| Formula | Symmetry | Theory | Remark | Result |
|---|---|---|---|---|
| rhombohedral magnesium tin nitride (MgSnN2) | No. 166 | r2SCAN+rVV10 | - | unit cell volume (hexagonal axes, Z = 3) 133.6 Å³; volume per atom 11.13 Å³ |
| tetragonal intermetallic KPt2Be2 | No. 139 | DFT (r2SCAN) | - | volume of the unit cell 196.8 Å³; number of formula units Z 2 |
| tetragonal pentavanadium trisilicide (V5Si3) | No. 140 | revPBE | - | unit cell volume 423.4 Å³; number of formula units Z 4 |
| monoclinic aluminum oxide (Al2O3) | No. 15 | r2SCAN+D3(BJ)-ATM | - | conventional cell volume (20 atoms) 229.1 Å³ |
| cubic intermetallic TiNb2 | No. 227 | DFT (r2SCAN) | - | unit cell volume 449.5 Å³; number of formula units Z 8; volume per atom 18.73 Å³ |
| rhombohedral Sb8Se3 | No. 166 | r2SCAN+rVV10 | - | volume of the conventional unit cell (hexagonal axes, 33 atoms) 966.9 Å³ |
| orthorhombic intermetallic YNiSn2 | No. 63 | DFT (r2SCAN) | - | unit cell volume (16 atoms) 350.5 Å³ |
| NbRu5Si4 | P4/mmm | DFT (r2SCAN) | - | unit-cell volume 130.0 Å³; number of formula units Z 1 |
| trigonal Hf4In2Na3N8F | No. 164 | hybrid DFT (HSE06) | - | unit-cell volume 226.8 Å³; number of atoms in the cell 18; volume per atom 12.60 Å³ |
| monoclinic GaAl2B2P5 | No. 8 | DFT (r2SCAN) | - | cell volume V (Z = 2) 332.3 Å³ |
| monoclinic Ga3AsTe2Se | No. 8 | r2SCAN+rVV10 | - | cell volume V 376.5 Å³; number of atoms in the cell 14 |
| K2SnF6 | P-31m | DFT (PBEsol) | - | unit-cell volume (Z = 1) 160.1 Å³; volume per atom 17.79 Å³ |
| orthorhombic In3GeO6 | No. 36 | DFT (r2SCAN) | - | conventional cell volume 517.6 Å³; number of atoms in the cell 40 |
| ZrNbSe4 | P2/m | rev-vdW-DF2 | - | unit-cell volume (Z = 1) 138.8 Å³ |
| orthorhombic Zr2TiN (zirconium titanium nitride) | No. 71 | DFT (r2SCAN) | - | cell volume 135.4 Å³; number of formula units Z 2; volume per atom 16.92 Å³ |
| rhombohedral Gd6TeO12 | No. 148 | MACE-MPA-0 (machine-learned potential) | - | unit cell volume (hexagonal axes) 824.3 Å³; number of formula units Z 3 |
| monoclinic InAlGa2S6 (indium aluminum gallium sulfide) | No. 8 | MACE-MPA-0+D3(BJ) (machine-learned potential) | - | volume of the unit cell 401.5 Å³; number of formula units Z 2 |
| orthorhombic Ru2CeCP | No. 63 | r2SCAN+rVV10 | - | cell volume (20 atoms) 299.6 Å³ |
| wurtzite beryllium selenide | - | GFN1-xTB (tight binding) | - | unit cell volume 68.15 Å³; number of atoms in the cell 4 |
| trigonal intermetallic NiCoPd | No. 156 | MACE-MPA-0 (machine-learned potential) | - | cell volume 38.02 Å³; number of atoms in the cell 3 |
| BaPtGa | P4/nmm | DFT (r2SCAN) | - | unit cell volume 151.7 Å³; number of formula units Z 2; volume per atom 25.28 Å³ |
| tetragonal Y2Pd3ZnSi4 (yttrium palladium zinc silicide) | No. 115 | r2SCAN+D3(BJ) | - | unit cell volume 167.8 Å³; number of formula units Z 1 |
| tetragonal intermetallic Pt5Ni4Cu | No. 123 | PET-OMat-S (machine-learned potential) | - | volume of the unit cell (Z = 1) 134.2 Å³ |
| berndtite (tin disulfide) | No. 164 | r2SCAN+D3(BJ) | - | conventional cell volume (Z = 1) 68.86 Å³ |
| L12 FePt3 | No. 221 | DFT (LDA) | not the ground state | cell volume (Z = 1) 55.85 Å³ |
| monoclinic AgSeO3 | No. 11 | DFT (r2SCAN) | - | unit cell volume (20 atoms) 248.1 Å³; volume per atom 12.41 Å³ |
| hexagonal Ta5Ge3B | No. 193 | DFT (r2SCAN) | - | conventional cell volume 272.5 Å³; number of atoms in the cell 18 |
| trigonal CsAg3Se2 (cesium silver selenide) | No. 164 | DFT (r2SCAN) | - | unit cell volume (6 atoms) 203.4 Å³ |
| monoclinic RuPdP6 (ruthenium palladium phosphide) | No. 12 | DFT (r2SCAN) | - | unit cell volume 526.7 Å³; number of atoms in the cell 32 |
| KV2Br6 | P-31m | DFT (r2SCAN) | - | volume of the unit cell (9 atoms) 283.0 Å³ |
| orthorhombic MoV3C4 (molybdenum vanadium carbide) | No. 25 | hybrid DFT (HSE06) | - | volume of the unit cell (8 atoms) 91.53 Å³; volume per atom 11.44 Å³ |
| MoCo3NiSi7 | Pmm2 | PET-OMat-S (machine-learned potential) | - | volume of the conventional unit cell (Z = 1) 159.9 Å³ |